Simulation summary

With r2SCAN, we obtain for NiCo14 (P4_2/mnm) a calculated band gap of 0.00 eV.

With r2SCAN, we obtain for PbAu5K3 (Imma) a calculated band gap of 0.00 eV.

With HSE06, we obtain for maricite-type VMgAgO4 a calculated band gap of 3.89 eV.

With HSE12s, we obtain for Tl5Ir2 (C2/c) a calculated band gap of 0.00 eV.

Calculations on SrAs2O6 (P-31m) with PBEsol yield a calculated band gap of 3.50 eV.

Calculations on AuAg2TlBr6 (P1) with r2SCAN+rVV10 yield a calculated band gap of 0.41 eV.

Calculations on Ga4In (C2/m) with HSE06 yield a calculated band gap of 0.00 eV.

With HSE06, we obtain for the (001) surface of Cs2PbBrI3 (Immm) (9.5 Å film) a calculated band gap of 2.45 eV.

With HSE06, we obtain for CuLaCaTe3 (Cmcm) a calculated band gap of 1.26 eV.

Calculations on PuAgF6 (R-3) with HSE06 yield a calculated band gap of 1.67 eV.

Calculations on AuCuBa2O4 (C2/m) with HSE06 yield a calculated band gap of 2.64 eV.

With HSE06, we obtain for KBa2InTe3 (R3m) a calculated band gap of 1.84 eV.